Simulation summary

Zr2AlN MAX phase was studied in r²SCAN, where its volume of the unit cell (8 atoms) equals 131.3 Å³.
tetragonal CaNiGeSi2 in I4mm, tetragonal was studied in HSE06, where its unit cell volume equals 165.8 Å³, its number of formula units Z equals 2 and its volume per atom equals 16.58 Å³.